Computed values

Formula; Space group; Theory; Result
Ba2N; R-3m, No. 166; optB88-vdW; "conventional cell volume (hexagonal axes) 299.1 Å³; number of atoms in the cell 9"
Cu2Ge; Fm-3m, No. 225; SevenNet-0 (machine-learned potential); conventional cell volume (12 atoms) 181.9 Å³
Ti2Nb2Co; I4/mmm, No. 139; DFT-r2SCAN; conventional cell volume (Z = 2) 159.1 Å³
TaW5N6; Pm, No. 6; PET-OMat-S (machine-learned potential); "conventional cell volume 125.7 Å³; number of formula units Z 1"
Cd2SnBr6; C2/m, No. 12; r2SCAN+rVV10; conventional cell volume (18 atoms) 550.4 Å³
WSi2C3; P63mc, No. 186; DFT-r2SCAN; "conventional cell volume 134.2 Å³; number of atoms in the cell 12; volume per atom 11.18 Å³"
LiMgBi; P4/nmm; DFT-PBEsol; "conventional cell volume 136.4 Å³; number of atoms in the cell 6"
γ-GaSe; R3m; r2SCAN+D4; "conventional cell volume (hexagonal axes, 12 atoms) 295.9 Å³; volume per atom 24.66 Å³"
Ba2YTaO6; Fm-3m, No. 225; r2SCAN+D3; conventional cell volume (40 atoms) 600.4 Å³
clausthalite (PbSe); -; rev-vdW-DF2; "conventional cell volume 234.8 Å³; number of formula units Z 4"
Sn3GeO8; Immm; rigid-ion Morse (force field); "conventional cell volume 271.4 Å³; number of formula units Z 2"
Ti3SiO; Cmcm, No. 63; DFT-r2SCAN; "conventional cell volume 259.2 Å³; number of atoms in the cell 20; volume per atom 12.96 Å³"
FeF3; R-3, No. 148; DFT-HSE06; "conventional cell volume (hexagonal axes) 389.3 Å³; number of formula units Z 6; volume per atom 16.22 Å³"
SrInFeF6; P3m1; SevenNet-0 (machine-learned potential); conventional cell volume (Z = 1) 124.5 Å³
Hf2ZrS4Se2; C2; r2SCAN+D3(BJ); "conventional cell volume (Z = 2) 424.3 Å³; volume per atom 23.57 Å³"
NaLiGaSbS4; P2/m; DFT-PBEsol; conventional cell volume (8 atoms) 152.9 Å³